Calculated properties

cubic Cs₂BiPaO₆ (cesium bismuth protactinium oxide) (Fm3̄m) was studied in r2SCAN, where its electrons per atom (filled shells, Pa 6d) equals 1.7, its band centre from the valence band top (filled shells, Pa 6d) equals -2.77 eV, its electrons per atom (filled shells, Pa 5f) equals 1.5, its band centre from the valence band top (filled shells, Pa 5f) equals -1.48 eV, its electrons per atom (filled shells, O 2p) equals 4.8 and its band centre from the valence band top (filled shells, O 2p) equals -1.46 eV.

Within r²SCAN+rVV10, orthorhombic Ga₃I₂Br (Cmcm) is found to have an electrons per atom (filled shells, Ga 4s) of 1.4, a band centre from the valence band top (filled shells, Ga 4s) of -5.58 eV, an electrons per atom (filled shells, Ga 4p) of 1.6, an electrons per atom (filled shells, I 5p) of 5.1, a band centre from the valence band top (filled shells, I 5p) of -2.82 eV and an electrons per atom (filled shells, Br 4p) of 5.2.

C8H18BrLiN2O4 (Fdd2) was studied in r²SCAN+rVV10, where its electrons per atom (filled shells, H 1s) equals 0.6, its band centre from the valence band top (filled shells, H 1s) equals -5.51 eV, its electrons per atom (filled shells, Br 4p) equals 5.7 and its band centre from the valence band top (filled shells, Br 4p) equals -0.08 eV.

Al2SiO4F2 (Pnma) was studied in r2SCAN, where its electrons per atom (filled shells, Al 3p) equals 0.6, its band centre from the valence band top (filled shells, Al 3p) equals -4.55 eV, its electrons per atom (filled shells, Si 3p) equals 0.9, its band centre from the valence band top (filled shells, Si 3p) equals -4.42 eV, its electrons per atom (filled shells, O 2p) equals 5.2 and its band centre from the valence band top (filled shells, O 2p) equals -2.77 eV.

orthorhombic intermetallic MgZrZnIn (Pmmm) was studied in r2SCAN, where its electrons per atom (filled shells, In 5p) equals 2.9 and its band centre from the Fermi level (filled shells, In 5p) equals -2.63 eV.

Within r2SCAN, MgPd4Ga3 (R-3m) is found to have an electrons per atom (filled shells, Pd 4d) of 9.4, a band centre from the Fermi level (filled shells, Pd 4d) of -3.66 eV, an electrons per atom (filled shells, Ga 4s) of 1.1, a band centre from the Fermi level (filled shells, Ga 4s) of -7.54 eV, an electrons per atom (filled shells, Ga 4p) of 2.3 and a band centre from the Fermi level (filled shells, Ga 4p) of -3.93 eV.

tetragonal intermetallic Hf₃Fe₄Al (P4/mmm) was studied in r2SCAN, where its electrons per atom (filled shells, Hf 5d) equals 3.2, its band centre from the Fermi level (filled shells, Hf 5d) equals -2.37 eV, its electrons per atom (filled shells, Fe 3d) equals 6.9, its band centre from the Fermi level (filled shells, Fe 3d) equals -1.95 eV, its electrons per atom (filled shells, Al 3p) equals 2.4 and its band centre from the Fermi level (filled shells, Al 3p) equals -3.76 eV.

Within r²SCAN+rVV10, monoclinic Ni₃RhTe₈ (nickel rhodium telluride) (C2/m) is found to have an electrons per atom (filled shells, Ni 3d) of 8.8, a band centre from the Fermi level (filled shells, Ni 3d) of -2.55 eV, an electrons per atom (filled shells, Rh 4d) of 8.3, a band centre from the Fermi level (filled shells, Rh 4d) of -2.92 eV, an electrons per atom (filled shells, Te 5s) of 1.9 and a band centre from the Fermi level (filled shells, Te 5s) of -11.76 eV.